DFT results

Formula & Symmetry & Theory & Result \\
\hline
CaCu2O3 & Pmmn & DFT (PBEsol) & volume of the conventional unit cell 145.3 Å³; number of atoms in the cell 12 \\
W3TiC4 & Cmmm & DFT (PBEsol) & conventional cell volume (Z = 2) 161.9 Å³; volume per atom 10.12 Å³ \\
CaGe2Ir2 & #139 & DFT (PBEsol) & volume of the unit cell 182.8 Å³; number of atoms in the cell 10 \\
SnCdZnTe3 & #156 & PET-OMAD-S (machine-learned potential) & conventional cell volume 209.4 Å³; number of formula units Z 1 \\
W2Al2BiSb & Amm2 & PET-OMat-S (machine-learned potential) & unit cell volume (Z = 2) 217.8 Å³; volume per atom 18.15 Å³ \\
TiGaSb & #129 & r2SCAN meta-GGA & conventional cell volume 115.4 Å³; number of atoms in the cell 6 \\
delafossite CuGaO2 & R-3m & vdW-DF-cx & unit cell volume (hexagonal axes, 12 atoms) 134.2 Å³; volume per atom 11.18 Å³ \\
Si2ON2 & Cmc21 & r2SCAN meta-GGA & volume of the unit cell 236.8 Å³; number of atoms in the cell 20 \\
Nb3VCN2 & Immm & HSE03 & cell volume 158.8 Å³; number of atoms in the cell 14; volume per atom 11.34 Å³ \\
LuGe2NbO8 & #119 & r2SCAN meta-GGA & volume of the conventional unit cell 280.4 Å³; number of formula units Z 2 \\
Mo4Ru3Al & #47 & MACE-MPA-0 (machine-learned potential) & cell volume (Z = 1) 120.0 Å³ \\
SrScPd2Al & #119 & r2SCAN meta-GGA & unit cell volume (10 atoms) 217.6 Å³ \\
rock-salt LaSb & Fm-3m & r2SCAN meta-GGA & cell volume V (Z = 4) 282.7 Å³; volume per atom 35.34 Å³ \\
ThSbTe & P4/nmm & r2SCAN meta-GGA & unit cell volume 181.6 Å³; number of formula units Z 2; volume per atom 30.27 Å³ \\
Zr2Al & #140 & DFT-LDA & unit cell volume (Z = 4) 236.6 Å³ \\
ZrCoGe2Si2 & R3m & r2SCAN meta-GGA & volume of the unit cell (hexagonal axes) 293.8 Å³; number of atoms in the cell 18 \\
MgBeO2 & #33 & r2SCAN meta-GGA & unit cell volume 144.5 Å³; number of formula units Z 4 \\
HfCu2Zn3 & #194 & r2SCAN meta-GGA & cell volume (Z = 2) 173.0 Å³ \\
Ba4CaO5 & R-3m & r2SCAN+rVV10 & unit cell volume (hexagonal axes) 563.4 Å³; number of formula units Z 3; volume per atom 18.78 Å³ \\
YScInN3 & #107 & SCAN & unit cell volume (12 atoms) 155.5 Å³; volume per atom 12.96 Å³ \\
α-Bi2SeO5 & - & rVV10 & unit cell volume 1051 Å³; number of atoms in the cell 64 \\
Sr2VWO6 & #225 & r2SCAN+U & unit cell volume 497.6 Å³; number of atoms in the cell 40 \\
Mg3BN3 & #123 & DFT (PBEsol) & unit cell volume 74.72 Å³; number of formula units Z 1 \\
Pb4SeS2Te & #47 & PET-MAD-S 1.6 (machine-learned potential) & cell volume V (8 atoms) 237.1 Å³ \\